Computed values

We ran PBE on double perovskite GdLiCs₂Br₆ and found that its conventional cell volume (Z = 4) is 1426 Å³.
We ran r2SCAN on ordered SiSe₁.₅S₀.₅ (C2) and found that its conventional cell volume (12 atoms) is 305.0 Å³.
We ran PBEsol on In₂ZnS₄ (Ama2) and found that its conventional cell volume (Z = 4) is 654.1 Å³.
When zincblende HgSe (F-43m) is calculated with PET-OMAD-S (machine-learned potential), the conventional cell volume is 230.7 Å³ and the number of formula units Z is 4.